Within DFT (r2SCAN), the a-HfSiO4/crystalline W interface, with 4.5 O/nm² at the interface (remark: a learned potential made the glass; this method failed its lab check) is found to have an eWF of 4.537 eV.